Computed values

Task: estimate the PBEsol+DMFT result for CoCuSn₂ [No. 119].
Answer: electronic specific heat coefficient Cel/T 13.932 mJ/(mol K²)

Q: What does PBEsol+DMFT give for In₂Rh₂Sn [No. 164]?
A: The electronic specific heat coefficient Cel/T is 5.260 mJ/(mol K²).

Q: What does PBEsol+DMFT give for BaNi₂P₂ [No. 139] (at 4.5 GPa)?
A: The electronic specific heat coefficient Cel/T is 8.670 mJ/(mol K²).

Task: estimate the PBEsol+DMFT result for Hf6NiGa2 [P-62m] (-1.5% uniaxial strain along [0001]).
Answer: electronic specific heat coefficient Cel/T 22.995 mJ/(mol K²)